Simulation summary

Crystal, Symmetry, Method, Result
Na2Pb3NpSe6, C2/m, r2SCAN+rVV10, mean Bader charge (Na) 0.85 e; mean Bader charge (Pb) 0.97 e; mean Bader charge (Np) 1.88 e; mean Bader charge (Se) -1.08 e
Mn2Rh5CuB2, P4/mbm, r2SCAN meta-GGA, mean Bader charge (Mn) 0.97 e; mean Bader charge (Rh) -0.43 e; mean Bader charge (Cu) 0.07 e; mean Bader charge (B) 0.08 e
monoclinic RbCdSnCl5 (rubidium cadmium tin chloride), C2/c, r2SCAN+rVV10, mean Bader charge (Rb) 0.88 e; mean Bader charge (Cd) 1.17 e; mean Bader charge (Sn) 1.36 e; mean Bader charge (Cl) -0.68 e
monoclinic C5H5NCl2, P21/m, r2SCAN+rVV10, mean Bader charge (C) 0.24 e; mean Bader charge (H) 0.23 e; mean Bader charge (N) -1.38 e; mean Bader charge (Cl) -0.48 e